First-principles data

We ran PBEsol on TiCoSi [P4/nmm] and found that its density of states within about 0.4 eV of the Fermi energy is 0.741 states/eV per atom.
We ran r²SCAN + SOC on electrons in orthorhombic CaBi$_{2}$Ta$_{2}$O$_{9}$ and found that its S (900 K, doping 1e+18 cm⁻³) is -688 μV/K, its S (900 K, doping 1e+19 cm⁻³) is -490 μV/K, its S (900 K, doping 1e+20 cm⁻³) is -297 μV/K and its S (900 K, doping 1e+21 cm⁻³) is -130 μV/K.
When barytocalcite BaCa(CO$_{3}$)$_{2}$ is calculated with r²SCAN, the C$_{11}$ is 131 GPa, the C$_{12}$ is 31.7 GPa, the C$_{13}$ is 35.8 GPa, the C$_{22}$ is 147 GPa, the C$_{23}$ is 55.8 GPa and the C$_{33}$ is 74.2 GPa.
We ran r²SCAN on Pa$_{2}$HfSiN$_{2}$ [Pmmn] and found that its ΔH$_{f}$ is -1.44 eV atom⁻¹.
When CaTiTeO$_{6}$ [P-31c] is calculated with r²SCAN, the specific heat capacity at constant volume c$_{V}$ (T = 298 K) is 0.526 kJ/(kg K).
When BaCaGe4 [Immm] is calculated with r²SCAN, the absorption cross section per unit volume of a small sphere in water from 400 to 700 nm is 13 μm²/μm³ and the absorption cross section per unit volume of a small sphere in water from 700 to 1350 nm is 11 μm²/μm³.
We ran r²SCAN with HSE06 band edges on a substitutional silicon impurity at the boron site (Si$_{B}$) in calcite-type ScBO$_{3}$ and found that its number of unpaired electrons per defect of charge +1 is 0.00, its number of unpaired electrons per defect of charge 0 is 1 and its number of unpaired electrons per defect of charge -1 is 0.00.
We ran r²SCAN with HSE06 band edges on an OsTi/amorphous HfO$_{2}$ stack (remark: a learned potential made the glass; doubtful) and found that its hole injection barrier is 4.186 eV.
We ran r²SCAN+rVV10 and r²SCAN on koettigite (Zn$_{3}$(AsO$_{4}$)$_{2}$·8H$_{2}$O) and found that its frequency of the most intense IR-active phonon is 3174 cm^-1, its infrared intensity I$_{IR}$ of the strongest IR-active phonon is 8758 km/mol, its ΣI_IR is 36821 km/mol and its highest polar longitudinal optical phonon frequency is 3516 cm^-1.
We ran r²SCAN+U on Mg$_{2}$Ti$_{4}$O$_{9}$ [P-3c1] and found that its ab-plane hole mass is 4.2 mₑ and its hole effective mass along the c axis is 16 mₑ.
We ran r²SCAN on La$_{2}$Pt$_{3}$Ga [Fmmm] and found that its La 5d contribution to N(E$_{F}$) in states per eV per La atom is 0.66, its La 4f contribution to N(E$_{F}$) in states per eV per La atom is 0.073, its Pt 5d contribution to N(E$_{F}$) in states per eV per Pt atom is 0.20, its Ga 4s contribution to N(E$_{F}$) in states per eV per Ga atom is 0.038 and its Ga 4p contribution to N(E$_{F}$) in states per eV per Ga atom is 0.67.
We ran DD-RSH-CAM on N vacancy in MgAl2SiN4 [I-42m] and found that its E(-/0) - E$_{VBM}$ is 5.14 eV and its E$_{CBM}$ - E(-/0) is 0.36 eV.
When the Si 2p3/2 core level of 4H-SiC is calculated with HSE06, the BE relative to the VBM is 98.84 eV.
We ran r²SCAN+rVV10 on a film of Ti$_{2}$AlN (0001) on MnAs (10-10) and found that its work of separation W$_{sep}$ is 3.39 J/m2, its minimum interfacial distance is 2.44 Å and its contact potential V$_{c}$ is 0.08 eV.
We ran r²SCAN on IrIn2BiO8 [Cmmm] (+1.6% biaxial strain in the (001) plane) and found that its computed E$_{g}$ is 0.23 eV.
We ran SG4 on a substitutional lead impurity at the niobium site (Pb$_{Nb}$) in B1 NbC (1 in 16) and found that its substitution energy E$_{sub}$ is 7.90 eV.
We ran r²SCAN with HSE06 band edges on O on S's site in FePS [P21/c] (remark: further charges may be stable) and found that its ZPL for capture of a valence-band hole (initial charge state +1) is 0.60 eV, its reorganization energy for hole capture by the q = +1 defect is 0.34 eV, its average vibrational quantum for hole capture by a center of charge +1 is 32 meV, its S (Huang–Rhys, lower bound) for h⁺ capture at q = +1 is 10.7 and its ΔE$_{b}$ (classical, nonradiative hole capture, q = +1) is 0.05 eV.
We ran r²SCAN on Ca$_{3}$ZnO [Pm-3m] and found that its NN Ca–O separation is 2.40 Å and its NN Ca–Zn separation is 3.40 Å.
We ran r²SCAN on In$_{2}$Ga$_{7}$ [P-31m] and found that its Drude plasma energy ħΩ_p is 9.29 eV, its v$_{F}$,rms is 14.0 ×10⁵ m/s, its resistivity–mean free path product (ρλ) is 8.39 ×10⁻¹⁶ Ω m², its minimum unscreened plasma frequency is 8.50 eV, its largest principal value of ω$_{p}$ is 9.66 eV and its figure of merit ρλ along the optimal transport axis is 7.92 ×10⁻¹⁶ Ω m².
We ran vdW-DF2 on CuHg(SeO$_{3}$)$_{2}$ [P2$_{1}$/c] and found that its Cu spin moment is 0.58 Bohr magnetons.
When Nb3WCo8Al4 [Pm-3m] is calculated with PBEsol+DMFT, the largest long-lived d-shell local moment in the paramagnetic state is 0.556 Bohr magnetons, the largest instantaneous d-shell moment m$_{inst}$ is 1.710 Bohr magnetons and the effective mass enhancement is 1.970.
We ran PBE0 on N on B's site next to interstitial H in h-BN [P63/mmc] and found that its E(0/+) - E$_{VBM}$ is 2.86 eV.
When Ba$_{3}$Sr$_{3}$Sb$_{4}$As$_{2}$ [P-62m] is calculated with r²SCAN+rVV10 and r²SCAN, the max. thickness-shear k² is 0.5 %, the maximum effective transverse piezoelectric coefficient e$_{31}$,f is 0.12 C/m2 and the largest energy harvesting figure of merit e$_{31}$,f²/ε is 0.17 GPa.
We ran r²SCAN+rVV10 on KPuGeSe4 [P21, No. 4] and found that its K-site V$_{zz}$ is 0.85 ×10²¹ V/m², its electric field gradient asymmetry η at the potassium nucleus is 0.22, its magnitude of the K quadrupole coupling constant is 1.24 MHz, its K NQR frequency ν$_{NQR}$ (highest line) is 0.624 MHz, its Ge-site V$_{zz}$ is -1.76 ×10²¹ V/m² and its electric field gradient asymmetry η at the germanium nucleus is 0.77.